DFT results

LaInO3 (P63cm), neutral La vacancy, site 2a at 0 0 0, La-rich | r²SCAN | defect formation energy (no ionic relaxation): 15.74 eV | change in total magnetic moment: 1 μB